La9Sb5O5 in P4/n, (001) surface by RPBE => ΔE_H (RPBE) -0.11 eV
Mn<sub>3</sub>Pd<sub>6</sub>Pb(001) slab in P4/mmm by RPBE => ΔE_H (RPBE) -0.07 eV
ZrPt2Sn3 in Pn-3m, (111) surface by RPBE => ΔE_H (RPBE) -0.43 eV
K<sub>2</sub>InCr<sub>2</sub>HfS<sub>8</sub>(001) slab in C2/m, slab: large by RPBE => ΔE_H (RPBE) -0.21 eV, E<sub>ads</sub> of OH (RPBE) 0.80 eV, difference in adsorption energy (H minus OH) calculated with the RPBE functional -1.01 eV
Pt<sub>2</sub>Te<sub>3</sub>(01-12) slab in R-3c, slab: large by RPBE => ΔE_H (RPBE) -0.20 eV, E<sub>ads</sub> of OOH (RPBE) 4.03 eV, difference in adsorption energy (H minus OOH) calculated with the RPBE functional -4.23 eV
Cu<sub>4</sub>Sn(121) slab in I4/m by RPBE => ΔE_H (RPBE) -0.13 eV
TiCu<sub>2</sub>(001) slab in Cmcm by RPBE => ΔE_H (RPBE) -0.082 eV, E<sub>ads</sub> of CO (RPBE) -1.14 eV, difference in adsorption energy (H minus CO) calculated with the RPBE functional 1.06 eV